First-principles data

AsPS3 (Ima2) was studied in r2SCAN+rVV10, where its cell volume (20 atoms) equals 543.4 Å³. Within r2SCAN+rVV10, La<sub>6</sub>SCl<sub>8</sub> (R-3, rhombohedral) is found to have a unit cell volume (hexagonal axes, Z = 3) of 1237 Å³. MgRu (C2) was studied in DFT-r2SCAN, where its volume of the unit cell equals 640.8 Å³ and its number of formula units Z equals 20. Te (Pm-3m, cubic) was studied in vdW-DF-cx, where its conventional cell volume (1 atom) equals 32.43 Å³ and its volume per atom equals 32.43 Å³. Within DFT-PBEsol, Al4SnSiO10 (Amm2) is found to have a conventional cell volume of 325.2 Å³, a number of formula units Z of 2 and a volume per atom of 10.16 Å³. Hg<sub>2</sub>Zn<sub>3</sub>Cd<sub>5</sub>S<sub>4</sub>Se<sub>6</sub> (Cm, monoclinic) was studied in PET-OMAD-S (machine-learned potential), where its unit cell volume equals 1001 Å³ and its number of formula units Z equals 2. FeTaTeSe<sub>2</sub> (Pm, monoclinic) was studied in r2SCAN+D3(BJ) (remark: not the ground state), where its cell volume V equals 236.6 Å³ and its number of atoms in the cell equals 10. Within PET-OMat-S (machine-learned potential), ZnSc2SnN4 (Pm) is found to have a unit-cell volume of 114.5 Å³ and a number of atoms in the cell of 8. Within DFT-r2SCAN, CdZnSSe (Pmm2, orthorhombic) is found to have a conventional cell volume of 95.81 Å³ and a number of formula units Z of 1. Within DFT-r2SCAN, Lu<sub>5</sub>Tl<sub>3</sub> (P6<sub>3</sub>/mcm, hexagonal) is found to have a unit cell volume of 429.4 Å³, a number of atoms in the cell of 16 and a volume per atom of 26.84 Å³. YInAlGaO6 (R3) was studied in MACE-MPA-0 (machine-learned potential), where its unit cell volume (hexagonal axes) equals 333.6 Å³ and its number of atoms in the cell equals 30. Sr<sub>3</sub>As<sub>2</sub> (P-3m1, trigonal) was studied in DFT-PBEsol, where its conventional cell volume (5 atoms) equals 157.9 Å³ and its volume per atom equals 31.58 Å³. Within DFT-PBEsol, TaTi<sub>3</sub>Mo<sub>4</sub> (Pmmm, orthorhombic) is found to have a unit-cell volume (8 atoms) of 124.5 Å³. Within DFT-HSE06, Na<sub>4</sub>SO<sub>5</sub> (I4, tetragonal) is found to have a volume of the conventional unit cell (20 atoms) of 236.6 Å³ and a volume per atom of 11.83 Å³. Li7Cr2Mn4P6 (P1) was studied in DFT-r2SCAN, where its unit cell volume (19 atoms) equals 293.7 Å³ and its volume per atom equals 15.46 Å³. Within DFT-r2SCAN, VCo4Be3 (P4/mmm) is found to have a unit cell volume of 74.00 Å³, a number of formula units Z of 1 and a volume per atom of 9.250 Å³. Within r2SCAN+rVV10, Cs<sub>2</sub>WO<sub>4</sub> (Pnma, orthorhombic) is found to have a cell volume V (Z = 4) of 631.7 Å³. Ag2CuSn (P-6m2) was studied in DFT (LDA), where its unit cell volume equals 135.8 Å³ and its number of atoms in the cell equals 8. MgZn<sub>2</sub>O<sub>3</sub> (Cmc2<sub>1</sub>, orthorhombic) was studied in DFT (LDA), where its cell volume V (Z = 4) equals 273.6 Å³. Cu2AgZn (P4/mmm) was studied in BLYP, where its unit cell volume equals 58.57 Å³ and its number of atoms in the cell equals 4. Within BEEF-vdW, Co<sub>2</sub>FeSi (P4/mmm, tetragonal) is found to have a unit cell volume (4 atoms) of 44.18 Å³. Within DFT-r2SCAN, PtAu (Pm-3m, cubic) is found to have a unit cell volume of 32.89 Å³ and a number of atoms in the cell of 2. Ni<sub>5</sub>Si<sub>3</sub> (Cmmm, orthorhombic) was studied in DFT-PBEsol, where its unit cell volume (16 atoms) equals 170.8 Å³. ordered NaZn<sub>0.75</sub>Hg<sub>0.25</sub>As (I-42m, tetragonal) was studied in DFT-r2SCAN, where its volume of the conventional unit cell (24 atoms) equals 505.6 Å³.